Simulation summary

r²SCAN predicts that Na3CoO2 (space group P42/mnm, No. 136) (at 300 K) has a phonon frequency at which cumulative κ_lat reaches 50% of the total of 49 cm⁻¹ and a phonon frequency at which cumulative κ_lat reaches 90% of the total of 201 cm⁻¹. r²SCAN gives CuIn5S8 (space group C2) (at 300 K) a phonon frequency at which cumulative κ_lat reaches 50% of the total of 33 cm⁻¹ and a phonon frequency at which cumulative κ_lat reaches 90% of the total of 62 cm⁻¹.